Calculations on PtAlO2 (R-3m) with DFT (r2SCAN) yield a phonon-limited resistivity at 300 K along the most conductive direction (r2SCAN) of 3.18 μΩ cm, a r2SCAN electrical resistivity anisotropy ratio (max/min) of 150.50, a resistivity due to phonon scattering at 77 K, calculated with Ziman's formula of 0.82 μΩ cm, a temperature coefficient of the phonon-limited resistivity at 300 K in r2SCAN of 0.36 % per K, an electron transport lifetime τtr at 300 K (Drude model, r2SCAN) of 43.8 fs and a r2SCAN plasma frequency of 4.85 eV.